Computed values

Formula, Space group, Functional, min(E_non-FM) − EFM [meV per magnetic atom]
B2 O4 V1, "P21, no. 4", r2SCAN+U, -15